DFT results

formula, symmetry, case, functional, remark, result
(102) Ga3AlP4 surface, I-42m, "outermost layer Ga3AlP4, subsurface Ga3AlP4, from the bulk band edges", HSE, -, surface ionization energy 5.9 eV
molybdenum diphosphide, Cmc2_1, "Br_P center (4-fold site), 1/24 substitution", PBEsol+DMFT, -, largest lasting moment of a d shell in the paramagnet 0.089 μB; largest instantaneous moment of a d shell 1.718 μB
amorphous AlN, -, "Sc on Al's site, mean over sites, Fermi level at the valence band's top, against hcp Sc and fcc Al", r²SCAN, the same calculation in HSE06 failed its lab check in oxides; a learned potential made the glass, formation energy (charge +1) -0.09 eV; formation energy (charge 0) -0.10 eV; formation energy (charge -1) 2.70 eV
BaSrTi2O6, P4/mmm, "(001) surface, ending in BaO over TiO2, from the bulk band edges", r²SCAN, -, surface electron affinity 0.8 eV
Mg2AuGa3, Pmm2, -, r²SCAN, doubtful, density of states within about 0.2 eV of the Fermi level 0.281 states/eV per atom
Cr3Fe, Cmmm, -, r²SCAN, -, calculated band gap 0.0 eV
VPO5, P42/mbc, "+2% uniaxial strain along [001], other dimensions held", r²SCAN, -, "hole mass (harmonic mean over directions) 4.400 m_e; energy relative to the unstrained cell 3.237 meV/atom; uniaxial stress, positive in tension 4.018 GPa"
Li2USeS2, C2/m, -, r²SCAN, -, states at Fermi level with spin-orbit coupling 0.15 per eV per atom
VNi6Rh, Amm2, -, r²SCAN+SOC, -, spin magnetisation 0.30 T
hafnium lanthanum tantalum oxide glass (Hf0.43La0.38Ta0.19O1.905), -, -, r²SCAN with HSE06's shift, a learned potential made the glass, calculated Tauc gap 5.121 eV; refractive index at 633 nm 2.086
β-BBO (BBO), -, valence-band holes, HSE06+SOC, "The holes are so heavy that they may hop rather than move in bands, which the calculation assumes", highest power factor over relaxation time (300 K) 5.2 ×10¹⁰ W/(m K² s); highest power factor over relaxation time (600 K) 4.3 ×10¹⁰ W/(m K² s); highest power factor over relaxation time (900 K) 3.8 ×10¹⁰ W/(m K² s)
CaPt6B2, P6/mmm, under 3 GPa pressure, r²SCAN+SOC, -, density of states within about 0.2 eV of the Fermi level 0.288 states/eV per atom
Sr2Co3O8, P-1, -, r²SCAN+U, -, "electrons per atom (filled shells, Co 3d) 6.9; band centre from the valence band top (filled shells, Co 3d) -3.36 eV; electrons per atom (filled shells, O 2p) 5.0; band centre from the valence band top (filled shells, O 2p) -2.74 eV"
Zr4IrCu, I422, -, r²SCAN, -, reflectance (450 nm) 55 %; reflectance (550 nm) 57 %; reflectance (633 nm) 59 %; reflectance (650 nm) 60 %
PbRuO3, P21/m, -, HSEsol, -, calculated band gap 1.2 eV
(10-11) Pt2B surface, P6_3/mmc, "outermost layer B, subsurface Pt", r²SCAN, -, tensile surface stress averaged over directions 2.6 N/m
PtIn6Ga2O8, Fm-3m, -, GW (G0W0 from r²SCAN), -, calculated band gap 1.8 eV
NbV3Au2, Amm2, -, PET-OMat-S (machine-learned potential), -, formation energy 0.0 eV/atom
Ba2LaPt, P4/nmm, -, r²SCAN, -, net spin moment (with spin-orbit coupling) 0.09 μB per formula unit
Mn2SnF8, C2/m, 119Sn Mössbauer spectrum, r²SCAN, -, isomer shift against CaSnO3 or SnO2 (Sn) -0.28 mm/s; quadrupole splitting (Sn) 0.41 mm/s; field gradient Vzz (Sn) -4.40 ×10²¹ V/m²; field gradient's asymmetry (Sn) 0.93
BaPbSn2Se4, P2/m, -, r²SCAN shifted to the HSE06 gap+SOC, -, calculated onset above band gap 0.01 eV; onset of direct absorption at 10 per μm 1.36 eV; direct absorption at 589 nm 39 per μm; efficiency of an ideal solar cell 0.5 μm thick by direct absorption 5.2 %
Li2InScSSe3, P1, fixed Li2InAlSSe3 cell, HSE, -, calculated band gap 3.4 eV
silicon disulfide, Fd-3m, "temperature: 300, mass of: Si, mass: 72.6", "Boltzmann equation in r²SCAN, with Si's mass set to 72.6", -, "share of the lattice thermal conductivity that is tunnelling between modes at 300 K by the Boltzmann equation in r2SCAN, with one element's mass changed 3.82 %; share of the heat-carrying phonons' scattering that is by four-phonon collisions at 300 K by the Boltzmann equation in r2SCAN, with one element's mass changed 2.3 %; free path beyond which half of the heat is carried at 300 K by the Boltzmann equation in r2SCAN, with one element's mass changed 73.4 nm; lattice thermal conductivity along a at 300 K by the Boltzmann equation in r2SCAN, with one element's mass changed 9.38 W/(m K); lattice thermal conductivity along b at 300 K by the Boltzmann equation in r2SCAN, with one element's mass changed 9.38 W/(m K); lattice thermal conductivity along c at 300 K by the Boltzmann equation in r2SCAN, with one element's mass changed 9.38 W/(m K)"
titanium monofluoride, R-3m, -, DFT-LDA, -, volume 12 Å³/atom